compound	space group	case	functional	remark	result
LiVPtHg	F-43m	-	optB88-vdW	-	lowest optical phonon at the zone centre (negative if imaginary) 142.2 cm⁻¹
IrZn<sub>2</sub>	Cmcm	-	r²SCAN	-	resistivity times mean free path along worst axis 23.4 ×10⁻¹⁶ Ω m²
rutile germanium dioxide	P4<sub>2</sub>/mnm	-	HSE06	-	net magnetic moment 0.0 μB per atom
triclinic CaGe<sub>2</sub>O<sub>5</sub>	-	Ga<sub>Ge</sub> (site 1 of 3), 1 in 8	Hartree-Fock	-	net spin moment of the cell 1 μB; largest spin moment on one atom 0.511 μB
Sc<sub>4</sub>MgRhGa<sub>2</sub>	R-3m	-	r²SCAN	-	bulk modulus 85 GPa
Li4Co2Al5	Cmcm	(010) surface	r²SCAN	-	work function 3.1 eV
YPdSi2	Cmcm	-	r²SCAN	-	plasma frequency 4.67 eV; rms Fermi velocity 6.86 ×10⁵ m/s; resistivity times mean free path 16.8 ×10⁻¹⁶ Ω m²; lowest plasma frequency 3.76 eV; highest plasma frequency 5.28 eV; resistivity times mean free path along best axis 13.2 ×10⁻¹⁶ Ω m²
Ag3O	P-31m	-	r2SCAN+SOC	The undoped crystal's own electrons and holes change the coefficient by 10 μV/K or more up to 10²¹ per cm³ at 300 K, up to 10²¹ at 600 K and up to 10²¹ at 900 K, and the second set's often at heavier doping and lower temperature too. Those values, of which some even have their sign reversed, hang on the overlap, and on giving electrons and holes the same relaxation time. r2SCAN can close a real gap. HSE06 gives these bands no gap	undoped conductivity over relaxation time (a, 300 K) 53 ×10¹⁸ per Ω m s; undoped conductivity over relaxation time (a, 600 K) 56 ×10¹⁸ per Ω m s; undoped conductivity over relaxation time (a, 900 K) 61 ×10¹⁸ per Ω m s; undoped conductivity over relaxation time (c, 300 K) 87 ×10¹⁸ per Ω m s; undoped conductivity over relaxation time (c, 600 K) 90 ×10¹⁸ per Ω m s; undoped conductivity over relaxation time (c, 900 K) 96 ×10¹⁸ per Ω m s
ZnAuAg<sub>3</sub>	Cm	Cm order with 56% unlike pairs	N12	doubtful: it includes the strain energy of another functional's geometry	energy relative to the Cm order with 100% unlike pairs 10.42 meV/atom
antiperovskite Y3TlC	Pm-3m	-	r²SCAN	-	field gradient Vzz (Y) -22.4 ×10²¹ V/m²; field gradient's asymmetry (Y) 0.00; field gradient Vzz (Tl) 0.00 ×10²¹ V/m²; field gradient Vzz (C) 0.00 ×10²¹ V/m²
Cu<sub>2</sub>CdSiS<sub>4</sub>	I-42m	-	r2SCAN+SOC	-	undoped carriers of each sign (900 K) 1.5e+16 per cm³
SrWO<sub>4</sub> (strontium tungstate)	P4/nbm	-	r²SCAN	-	hole mass (in the ab plane) 2.7 m_e; hole mass (along c) 14 m_e